First-principles data

Formula  Space group  Theory  Remark  Magnetic moment per formula unit [μB]
VNbO4  Cmmm  GGA-PBE  other calculations of this phase find no net moment  1.89
UIr2  Fd-3m  r²SCAN  -  2.08
Ca2RhBN2  P4/mmm  r²SCAN  -  0.00
BaSi  Cmcm  r2SCAN+rVV10  -  0.00
Ti2Ru5B3  Pnma  r²SCAN  -  0.00
RuNi3Cu3  I4mm  r²SCAN  another spin order may be lower  2.30
SrLaZnRuO6  Pc  r²SCAN  -  0.00
Ti4Fe3Pt  P4/mmm  r²SCAN  -  1.77
BaScIrO6  P312  r²SCAN  other calculations of this phase find no net moment  2.00
VPS4  C2/m  r2SCAN+rVV10  -  0.00
ZrVH3  Cmcm  optB88-vdW  another spin order may be lower  0.56
Y2CuSn2  C2/m  r²SCAN  -  0.51
cubic NiP2  Pa-3  GGA-PBE  -  0.00
Re5Os8Cu  P-6m2  r²SCAN  -  0.00
MnOAt2  C2/m  r2SCAN+U+rVV10  -  4.0
ScVO3  R-3  GGA-PBEsol  other calculations of this phase find no net moment  2.0
L10 CoNi  P4/mmm  r2SCAN+SOC  -  2.54
In7Ge3  P21/m  r²SCAN  -  0.00
FePd3Cu  Cmcm  HISS  doubtful: it relaxed to a cell whose proportions differ from the given one's by over 8%  3.96
Ru5Rh3  Im-3m  HISS  another spin order may be lower  17.17
ZnHfRuO6  P-31c  r²SCAN  -  2.00
CuTiF6  Fm-3m  DFT-LDA  another spin order may be lower  1.00
Ag3TeBr  R3  r2SCAN+rVV10  -  0.00
CaBiFeO4  Pbca  r2SCAN+U  -  0.00
YHS  P213  r2SCAN+D4  -  0.00
FeCo3S8  R-3  GGA-PBE  -  2.72
NaLu3CO3  Pm-3m  r²SCAN  -  0.00
La3Ni4Ga4  I-43m  r²SCAN  -  1.26
WCr2PtN  P4/mmm  SCAN  -  0.00
Na7Bi3O10  P-1  r2SCAN+D3  -  0.00
La7Ni9  Pm-3m  r²SCAN  -  0.00
Y3Ni6Ga2  Im-3m  GGA-PBE  -  0.00